Simulation summary

SrNi4O8 [R-3m], start: r²SCAN+U; G₀W₀@r²SCAN+U with spin-orbit coupling; exchange splitting of the conduction band minimum from G0W0 on top of r2SCAN+U including spin-orbit coupling: 0.00 eV